First-principles data

We ran r²SCAN on SiW [P4/nmm] and found that its conventional cell volume (4 atoms) is 55.96 Å³.
When LuAl2GaN4 [Cmmm] is calculated with HSE06, the conventional cell volume is 159.6 Å³, the number of formula units Z is 2 and the volume per atom is 9.973 Å³.
We ran PET-MAD-S 1.6 (machine-learned potential) on Ba3SrSi8 [R32] and found that its conventional cell volume (hexagonal axes, 36 atoms) is 893.3 Å³.
When BaAg2Sn3 [P6/mmm] is calculated with BLYP, the conventional cell volume is 183.3 Å³ and the number of atoms in the cell is 6.
We ran LDA on rock-salt indium arsenide and found that its conventional cell volume is 175.4 Å³ and its number of formula units Z is 4.
We ran PBEsol on NbRu2Zn [Fm-3m] and found that its conventional cell volume is 228.4 Å³ and its number of atoms in the cell is 16.
We ran HSE06+D3(BJ) on Cu2Te3Ti [P2_1/m] and found that its conventional cell volume is 265.1 Å³ and its number of atoms in the cell is 12.
We ran LDA on AuO8RbS2 [P-1] and found that its conventional cell volume is 163.2 Å³ and its number of atoms in the cell is 12.
We ran rigid-ion Morse (force field) on barium titanate [C2/m] and found that its conventional cell volume (Z = 4) is 340.3 Å³.
We ran LDA on tantalum [Im-3m] and found that its conventional cell volume is 34.44 Å³ and its number of atoms in the cell is 2.
When alphaII-vanadyl phosphate is calculated with r2SCAN+U, the conventional cell volume is 159.5 Å³ and the number of formula units Z is 2.
When Y5Ni10Al2 [Cm] is calculated with r²SCAN, the conventional cell volume (Z = 2) is 548.1 Å³ and the volume per atom is 16.12 Å³.
When CsCrF4 [P-62m] is calculated with r2SCAN+U+rVV10, the conventional cell volume (Z = 3) is 301.7 Å³ and the volume per atom is 16.76 Å³.
We ran PBE on TiMoB2 [Amm2] and found that its conventional cell volume is 82.64 Å³ and its number of atoms in the cell is 8.
When zinc-blende GaAs [F-43m] is calculated with LDA, the conventional cell volume (8 atoms) is 177.7 Å³.
When Mg2GeSe4 [I-4] is calculated with r2SCAN+rVV10, the conventional cell volume (Z = 2) is 360.9 Å³.
We ran PET-OMAD-S (machine-learned potential) on Ta2C [P-31m] and found that its conventional cell volume (9 atoms) is 122.7 Å³ and its volume per atom is 13.63 Å³.
We ran PBEsol on Ca2NNiPt [P4/mmm] and found that its conventional cell volume (5 atoms) is 84.47 Å³.
We ran r2SCAN+rVV10 on Hg2Tl7 [P-3m1] and found that its conventional cell volume (9 atoms) is 254.3 Å³.
When B5P3N2 [R3m] is calculated with PBEsol, the conventional cell volume (hexagonal axes, 30 atoms) is 279.3 Å³ and the volume per atom is 9.311 Å³.
We ran PBEsol on LiNaAl2S4 [I-4] and found that its conventional cell volume (16 atoms) is 338.0 Å³ and its volume per atom is 21.13 Å³.
We ran r²SCAN on Nd3TiSb5 [P63/mcm] and found that its conventional cell volume (18 atoms) is 485.1 Å³.
When CuSbSr [P6_3/mmc] is calculated with r²SCAN, the conventional cell volume (6 atoms) is 156.6 Å³.
We ran r²SCAN on Ba6Bi2O18Te3 [Immm] and found that its conventional cell volume is 923.4 Å³, its number of formula units Z is 2 and its volume per atom is 15.92 Å³.
We ran LDA on AgAuMgZr [F-43m] and found that its conventional cell volume (16 atoms) is 284.1 Å³ and its volume per atom is 17.76 Å³.
We ran HSE06 on Ba12H5F19 [P-42m] and found that its conventional cell volume is 723.6 Å³, its number of atoms in the cell is 36 and its volume per atom is 20.10 Å³.
We ran MS2 on zircon-type ytterbium orthovanadate and found that its conventional cell volume is 308.9 Å³, its number of formula units Z is 4 and its volume per atom is 12.87 Å³.
We ran MACE-MPA-0 (machine-learned potential) on H2HgO4Si [Pm] and found that its conventional cell volume is 73.84 Å³ and its number of formula units Z is 1.
When Ag4B4TeSSe6 [P1] is calculated with HSE06, the conventional cell volume is 306.8 Å³ and the number of atoms in the cell is 16.
When Co2GeMn [Fm-3m] is calculated with PET-OMat-S (machine-learned potential), the conventional cell volume (16 atoms) is 188.6 Å³ and the volume per atom is 11.79 Å³.
When SnGe2Se3 [Immm] is calculated with PBE, the conventional cell volume is 292.7 Å³ and the number of formula units Z is 2.
When MnO8Ta2Zn2 [C2/c] is calculated with PBE+U, the conventional cell volume is 624.5 Å³ and the number of formula units Z is 4.